According to DFT (r2SCAN), tetragonal Au₂Ge₂Th (I4/mmm, tetragonal) has a total magnetic moment of 0.00 μB per formula unit.